Calculated properties

monoclinic Ca₃Al₂Si₄ (space group C2/m) by r2SCAN => distance to the convex hull 27 meV per atom, crystal binding energy relative to isolated atoms 4.01 eV atom⁻¹, DOS at the Fermi level 0.06 per eV per atom, γ_band 1.26 mJ/(mol K²), crystal density 2.48 g cm⁻³
tetragonal Y₂FeAl₄Ga₂ (space group I4/mmm) by PBEsol+DMFT => coefficient of the T-linear term in the electronic heat capacity 28.170 mJ/(mol K²)